First-principles data

Task: estimate the r2SCAN result for Ba2SnGeO6 (space group R-3m).
Answer: unit cell volume (hexagonal axes) 3223 Å³ and number of atoms in the cell 240

Task: estimate the PET-OMAD-S (machine-learned potential) result for ZrAl2Ge (space group I4/mmm).
Answer: unit cell volume 136.5 Å³, number of formula units Z 2 and volume per atom 17.06 Å³

Q: What does PBEsol give for InGa3N3Sb (space group P3m1)?
A: The unit cell volume is 129.6 Å³ and the number of atoms in the cell is 8.

Q: What does r2SCAN give for InNb2O4F2 (space group I41/amd)?
A: The unit cell volume (36 atoms) is 593.6 Å³.

Task: estimate the r2SCAN result for Pd3Au2In4 (space group C2/m).
Answer: unit cell volume 337.0 Å³, number of atoms in the cell 18 and volume per atom 18.72 Å³

Task: estimate the r2SCAN result for Zn2Si2As3P (space group C2).
Answer: unit cell volume 332.4 Å³, number of formula units Z 2 and volume per atom 20.77 Å³

Task: estimate the r²SCAN+rVV10 result for Ag7Cd (space group Fm-3m).
Answer: unit cell volume 551.4 Å³, number of atoms in the cell 32 and volume per atom 17.23 Å³

Q: What does r2SCAN give for Zr3RhPd2Al3 (space group P-62m)?
A: The unit cell volume (9 atoms) is 158.0 Å³.

Task: estimate the r2SCAN result for Sr3Au4Ge4 (space group Immm).
Answer: unit cell volume 517.7 Å³ and number of atoms in the cell 22

Task: estimate the rVV10 result for RbSc(SeO3)2 (space group P63mc).
Answer: unit cell volume 332.4 Å³ and number of formula units Z 2

Task: estimate the r2SCAN result for Mg5CdSe4S2 (space group Cm).
Answer: unit cell volume 609.0 Å³, number of atoms in the cell 24 and volume per atom 25.37 Å³

Q: What does r²SCAN+rVV10 give for Y5Ge3N (space group P63/mcm)?
A: The unit cell volume (18 atoms) is 389.3 Å³.